With r²SCAN, we obtain for Rb3NaW2O8 (P-3m1) a cell volume V of 258.7 Å³ and a number of formula units Z of 1.

With GGA-PBE, we obtain for monoclinic Al2InScN4 (Pm, #6) a unit cell volume of 102.1 Å³ and a number of formula units Z of 1.

With r²SCAN, we obtain for orthorhombic Ga2In3As3Sb2 (Imm2, #44) a unit cell volume of 573.0 Å³ and a number of atoms in the cell of 20.

With r²SCAN, we obtain for cubic Ni4ThGe12 (Im-3, #204) a cell volume V (34 atoms) of 578.7 Å³ and a volume per atom of 17.02 Å³.

Calculations on AgScSe2 (R3m) with r²SCAN yield a unit cell volume (hexagonal axes, Z = 3) of 285.5 Å³.

With PET-OMat-S (machine-learned potential), we obtain for perovskite MgKF3 a unit cell volume (5 atoms) of 66.56 Å³ and a volume per atom of 13.31 Å³.

With MACE-MPA-0 (machine-learned potential), we obtain for monoclinic In6PAs5 (Cm, #8) a unit-cell volume of 699.5 Å³ and a number of atoms in the cell of 24.

Calculations on WMoRu6 (P-3m1) with GGA-PBEsol yield a conventional cell volume of 221.2 Å³ and a number of atoms in the cell of 16.

With GGA-PBEsol, we obtain for orthorhombic SnPb2STe2 (Imm2, #44) (remark: doubtful: it relaxed to a cell whose proportions differ from the given one's by over 8%) a conventional cell volume of 359.4 Å³ and a number of atoms in the cell of 12.

With MACE-MPA-0 (machine-learned potential), we obtain for CoFe (Fd-3m) a cell volume (32 atoms) of 369.7 Å³ and a volume per atom of 11.55 Å³.

With r²SCAN, we obtain for RbK4CuSb2 (R-3m) a unit cell volume (hexagonal axes) of 875.0 Å³ and a number of atoms in the cell of 24.

Calculations on orthorhombic MnRb2Cl5 (Cmcm, #63) with r²SCAN+U+rVV10 yield a unit cell volume (Z = 4) of 911.4 Å³ and a volume per atom of 28.48 Å³.

Calculations on trigonal Zn2CdTe3 (P3m1, #156) with vdW-DF-cx yield a unit cell volume of 186.0 Å³, a number of atoms in the cell of 6 and a volume per atom of 30.99 Å³.

With r²SCAN, we obtain for orthorhombic Sc5Se4S (Immm, #71) a volume of the conventional unit cell of 396.2 Å³ and a number of formula units Z of 2.

With GGA-PBE, we obtain for orthorhombic PtSc2 (Fddd, #70) a volume of the conventional unit cell of 997.9 Å³ and a number of atoms in the cell of 48.

With WC, we obtain for hexagonal GaBaGe (P-6m2, #187) a cell volume (3 atoms) of 81.66 Å³.

Calculations on monoclinic HfLiF5 (C2/c, #15) with r²SCAN yield a volume of the conventional unit cell of 355.6 Å³ and a number of atoms in the cell of 28.

Calculations on rhombohedral YNa3Cl6 (R3, #146) with r²SCAN+rVV10 yield a cell volume V (hexagonal axes) of 761.7 Å³ and a number of formula units Z of 3.

With r²SCAN+D3(BJ)-ATM+SOC, we obtain for hexagonal Xe (P6_3/mmc, #194) a cell volume V of 123.2 Å³, a number of atoms in the cell of 2 and a volume per atom of 61.62 Å³.

With LAK, we obtain for A15 SnNb3 a cell volume V of 156.0 Å³ and a number of atoms in the cell of 8.

With PET-OMat-S (machine-learned potential), we obtain for Pt2Al9 (P21/c) a volume of the conventional unit cell (22 atoms) of 368.1 Å³ and a volume per atom of 16.73 Å³.

With PET-MAD-S 1.6 (machine-learned potential), we obtain for monoclinic In2Ge2O7 a unit cell volume (22 atoms) of 285.3 Å³.

Calculations on tetragonal GaMoTi2 (P4/mmm, #123) with LDA yield a unit-cell volume (Z = 1) of 59.53 Å³.

Calculations on monoclinic Ge3C (P2_1/m, #11) with GGA-PBEsol yield a volume of the unit cell of 138.0 Å³, a number of formula units Z of 2 and a volume per atom of 17.25 Å³.

Calculations on monoclinic C25H23NSe (C2, #5) with rVV10 yield a unit cell volume (200 atoms) of 1882 Å³.

With MACE-MPA-0 (machine-learned potential), we obtain for YSc2GaN4 (P4mm) a volume of the conventional unit cell of 98.57 Å³ and a number of atoms in the cell of 8.

With r²SCAN+rVV10, we obtain for tetragonal CuAgPt2 (P4mm, #99) a volume of the conventional unit cell of 58.61 Å³ and a number of atoms in the cell of 4.

With GGA-PBEsol, we obtain for monoclinic Sn2Hg2S3Te (Cm, #8) a volume of the unit cell of 389.0 Å³ and a number of formula units Z of 2.

Calculations on tetragonal PdNi2Fe2As4 (P4/mmm, #123) with r²SCAN+rVV10 yield a unit cell volume of 133.5 Å³ and a number of atoms in the cell of 9.

With GGA-PBEsol, we obtain for orthorhombic HfTi3 (Amm2, #38) (remark: doubtful: it relaxed to a cell whose proportions differ from the given one's by over 8%) a volume of the conventional unit cell of 144.1 Å³ and a number of atoms in the cell of 8.

With HSE, we obtain for PbGeSi (P-1) a unit cell volume of 161.5 Å³ and a number of atoms in the cell of 6.

With GGA-PBEsol, we obtain for monoclinic Ga2AlInS6 (Cm, #8) a cell volume V (20 atoms) of 399.4 Å³.